Task: estimate the PBEsol result for K2NiF4-type ZrBa$_2$O$_4$.
Answer: volume of the conventional unit cell (Z = 2) 231.9 Å³

Q: What does PET-OMat-S (machine-learned potential) give for intermetallic YbGa (space group Pm$\bar{3}$m)?
A: The volume of the conventional unit cell (Z = 1) is 43.73 Å³ and the volume per atom is 21.86 Å³.

Task: estimate the PBEsol result for Ga$_2$NAs (space group P3m1).
Answer: volume of the conventional unit cell (8 atoms) 132.6 Å³ and volume per atom 16.58 Å³

Task: estimate the LDA result for TiTlCsCl$_5$Br (space group Imm2).
Answer: volume of the conventional unit cell 458.6 Å³ and number of atoms in the cell 18

Task: estimate the r2SCAN result for intermetallic Sc$_2$MgIn$_3$ (space group Cmmm).
Answer: volume of the conventional unit cell (Z = 2) 266.6 Å³ and volume per atom 22.22 Å³

Q: What does r2SCAN give for the lithium barium oxide Li$_2$BaO$_2$ (space group Pnma)?
A: The volume of the conventional unit cell is 250.4 Å³ and the number of formula units Z is 4.

Task: estimate the r2SCAN result for the calcium iron nitride CaFeN$_2$ (space group I$\bar{4}$2d).
Answer: volume of the conventional unit cell 198.1 Å³ and number of atoms in the cell 16

Q: What does PBEsol give for Zr3SnO8 (space group Pm-3m)?
A: The volume of the conventional unit cell (12 atoms) is 130.7 Å³ and the volume per atom is 10.89 Å³.

Q: What does PBEsol give for the molybdenum carbide Mo$_6$C$_5$ (space group C2/m)?
A: The volume of the conventional unit cell (Z = 2) is 235.2 Å³ and the volume per atom is 10.69 Å³.

Task: estimate the r2SCAN result for the magnesium potassium zinc hydride MgK$_2$ZnH$_6$ (space group Fm$\bar{3}$m).
Answer: volume of the conventional unit cell 476.2 Å³ and number of atoms in the cell 40

Task: estimate the r2SCAN result for the nickel lead sulfide Ni$_3$Pb$_2$S$_2$ (space group I2$_1$3).
Answer: volume of the conventional unit cell 517.2 Å³ and number of atoms in the cell 28

Q: What does r2SCAN give for the potassium manganese telluride KMnTe$_2$ (space group I$\bar{4}$m2)?
A: The volume of the conventional unit cell (8 atoms) is 269.3 Å³.

Q: What does r2SCAN give for intermetallic HfCo$_{15}$Ga$_{16}$ (space group Fm$\bar{3}$m)?
A: The volume of the conventional unit cell (128 atoms) is 1554 Å³.

Task: estimate the HSE06 result for the calcium tin selenide CaSnSe$_2$ (space group P4/mmm).
Answer: volume of the conventional unit cell (4 atoms) 107.5 Å³

Task: estimate the r2SCAN result for intermetallic Cu$_3$AuZn$_2$ (space group C2/c).
Answer: volume of the conventional unit cell (24 atoms) 322.1 Å³

Q: What does r2SCAN give for intermetallic Ni$_6$IrCu (space group P4/mmm)?
A: The volume of the conventional unit cell is 89.52 Å³ and the number of formula units Z is 1.

Task: estimate the HSE06 result for the magnesium zinc chloride MgZnCl$_2$ (space group C2/m).
Answer: volume of the conventional unit cell (8 atoms) 236.7 Å³

Task: estimate the PBEsol result for L11 PtAg (space group R-3m).
Answer: volume of the conventional unit cell (hexagonal axes) 93.52 Å³ and number of atoms in the cell 6

Task: estimate the PET-OMAD-S (machine-learned potential) result for Sc4AsS3 (space group I4/mmm).
Answer: volume of the conventional unit cell (Z = 2) 284.3 Å³ and volume per atom 17.77 Å³

Q: What does r2SCAN give for La$_5$P$_4$As (space group Immm)?
A: The volume of the conventional unit cell (20 atoms) is 565.4 Å³.

Task: estimate the PBEsol result for intermetallic NbSn$_2$ (space group I4/mcm).
Answer: volume of the conventional unit cell 262.6 Å³ and number of atoms in the cell 12

Q: What does rVV10 give for C$_3$H$_5$N$_9$ (space group P$\bar{1}$)?
A: The volume of the conventional unit cell is 329.6 Å³ and the number of formula units Z is 2.

Q: What does PBE give for Ga$_3$Al$_3$Sb$_3$BiAs$_2$ (space group Cm)?
A: The volume of the conventional unit cell (Z = 2) is 676.6 Å³.

Q: What does PBEsol give for Na2Se5 (space group C2/m)?
A: The volume of the conventional unit cell (14 atoms) is 338.0 Å³ and the volume per atom is 24.14 Å³.